1. monoclinic Mg2YGa4 [C2/c]: PET-OMat-S (machine-learned potential) unit cell volume (28 atoms) 564.2 Å³
2. RbTeS2 [P1]: r²SCAN unit cell volume 267.6 Å³, number of atoms in the cell 8
3. rhombohedral Sb2Se2Te [R-3m]: DFT-LDA unit cell volume (hexagonal axes) 409.5 Å³, number of formula units Z 3
4. hexagonal La3RhAl3Sn2 [P-62m]: r²SCAN unit cell volume (Z = 1) 222.8 Å³, volume per atom 24.76 Å³
5. monoclinic ZrTi5N6 [C2/m]: MACE-MPA-0 (machine-learned potential) unit cell volume 241.2 Å³, number of atoms in the cell 24
6. cubic LuCu3Mn4O12 [Im-3]: r²SCAN unit cell volume (Z = 2) 376.0 Å³, volume per atom 9.400 Å³
7. MnFe4 [Fmmm]: revTPSS unit cell volume 216.6 Å³, number of atoms in the cell 20, volume per atom 10.83 Å³
8. orthorhombic SnPtO4 [Cmmm]: GGA-PBEsol unit cell volume 137.9 Å³, number of atoms in the cell 12, volume per atom 11.49 Å³